Calculated properties

r²SCAN run on Be3Sn2P4Se (Cmc21) finished: unit-cell volume (Z = 4) = 778.8 Å³